First-principles data

Li6MgTe4 (space group P63mc) by r²SCAN -> bulk elastic modulus 22 GPa